{"formula": "CdHg3S3Se", "sg": "R3m", "xc": "PBEsol", "unit cell volume (hexagonal axes) [Å³]": 624.8, "number of formula units Z": 3}
{"formula": "SrCa2SnTe4", "sg": "Fmm2", "xc": "r²SCAN", "cell volume [Å³]": 1093, "number of formula units Z": 4, "volume per atom [Å³]": 34.15}
{"formula": "CaLa2Ag4Zn2Al5", "sg": "Immm", "xc": "r²SCAN", "unit cell volume (Z = 2) [Å³]": 579.3}
{"formula": "zinc monoarsenide", "sg": "Pbca", "xc": "r²SCAN+rVV10", "unit cell volume (16 atoms) [Å³]": 306.4, "volume per atom [Å³]": 19.15}
{"formula": "Tl2SiF6", "sg": "Fm-3m", "xc": "r²SCAN", "cell volume [Å³]": 601.6, "number of atoms in the cell": 36, "volume per atom [Å³]": 16.71}
{"formula": "La2O2Te", "sg": "P-3m1", "xc": "r²SCAN", "unit cell volume [Å³]": 113.3, "number of formula units Z": 1}
{"formula": "Cd3(CO3)(SeO3)(OH)2", "sg": "Pnma", "xc": "r²SCAN", "unit cell volume [Å³]": 714.6, "number of atoms in the cell": 60}
{"formula": "CuAu5Se3", "sg": "P4/nmm", "xc": "r²SCAN+rVV10", "unit cell volume [Å³]": 333.0, "number of formula units Z": 2}
{"formula": "MgZnTe2", "sg": "Pmc21", "xc": "PBE", "unit cell volume [Å³]": 256.1, "number of atoms in the cell": 8, "volume per atom [Å³]": 32.01}
{"formula": "SnMnO4", "sg": "P21/c", "xc": "MACE-MPA-0 (machine-learned potential)", "unit cell volume [Å³]": 134.0, "number of atoms in the cell": 12}
{"formula": "Y5Ni2Bi", "sg": "I4/mcm", "xc": "r²SCAN", "cell volume V [Å³]": 801.0, "number of atoms in the cell": 32, "volume per atom [Å³]": 25.03}
{"formula": "Zr2MnIr2CuAl2", "sg": "Fmm2", "xc": "r²SCAN", "cell volume (Z = 8) [Å³]": 970.4, "volume per atom [Å³]": 15.16}
{"formula": "Bi2Te3-type diindium tritelluride", "xc": "PBE+D3(BJ)", "unit cell volume (hexagonal axes, 15 atoms) [Å³]": 449.4}
{"formula": "Pb2SeTe", "sg": "P-4m2", "xc": "PBEsol", "cell volume V (4 atoms) [Å³]": 170.4}
{"formula": "tetragonal rutile stannic oxide", "xc": "PBEsol", "volume of the conventional unit cell [Å³]": 73.39, "number of atoms in the cell": 6}
{"formula": "LiLu2NbO6", "sg": "R3", "xc": "r²SCAN", "unit cell volume (hexagonal axes, Z = 3) [Å³]": 379.1}
{"formula": "Pt4FeZn3", "sg": "I4/mmm", "xc": "r²SCAN", "conventional cell volume [Å³]": 226.8, "number of formula units Z": 2}
{"formula": "CrO2Cl2", "sg": "Fdd2", "xc": "PBE", "unit cell volume (40 atoms) [Å³]": 1249}
{"formula": "Fe2Al9", "sg": "P21/c", "xc": "r²SCAN", "unit cell volume [Å³]": 330.0, "number of formula units Z": 2}
{"formula": "Cr2MoO9", "sg": "Cmmm", "xc": "SevenNet-0 (machine-learned potential)", "unit cell volume [Å³]": 333.6, "number of atoms in the cell": 24}
{"formula": "caesium hexafluorogermanate", "sg": "Fm-3m", "xc": "PET-MAD-S 1.6 (machine-learned potential)", "cell volume (Z = 4) [Å³]": 723.2, "volume per atom [Å³]": 20.09}
{"formula": "ScRhPb", "sg": "Pnma", "xc": "PBEsol", "cell volume V (Z = 4) [Å³]": 235.7}
{"formula": "KBaI3", "sg": "R-3", "xc": "PET-OMat-S+D3(BJ) (machine-learned potential)", "unit cell volume (hexagonal axes, 30 atoms) [Å³]": 1521}
{"formula": "strontium metatantalate", "sg": "P-31m", "xc": "optB86b-vdW", "volume of the conventional unit cell [Å³]": 129.9, "number of atoms in the cell": 9, "volume per atom [Å³]": 14.44}
{"formula": "Sc2SiTe", "sg": "R-3m", "xc": "AM05", "cell volume V (hexagonal axes, Z = 3) [Å³]": 267.7}
{"formula": "SnGeSi2O8", "sg": "C2", "xc": "rigid-ion Morse (force field)", "cell volume V [Å³]": 402.0, "number of formula units Z": 2}
{"formula": "RbAlAsH", "sg": "P3m1", "xc": "PBEsol", "unit cell volume [Å³]": 90.20, "number of atoms in the cell": 4}
{"formula": "indium(II) sulfide", "sg": "I4/mcm", "xc": "PET-OMat-S (machine-learned potential)", "unit cell volume [Å³]": 421.3, "number of formula units Z": 8}
{"formula": "C10H15N3O8", "sg": "P1", "xc": "SevenNet-l3i5+D3(BJ) (machine-learned potential)", "volume of the unit cell [Å³]": 307.5, "number of atoms in the cell": 36}
{"formula": "Nb3C2P", "sg": "P63/mmc", "xc": "PBEsol", "conventional cell volume [Å³]": 149.6, "number of formula units Z": 2}
{"formula": "AgMg26Se26I", "sg": "F-43m", "xc": "HSEsol", "cell volume [Å³]": 5657, "number of formula units Z": 4}
{"formula": "NiCu", "sg": "Pmmn", "xc": "MACE-MPA-0 (machine-learned potential)", "volume of the unit cell [Å³]": 45.37, "number of atoms in the cell": 4, "volume per atom [Å³]": 11.34}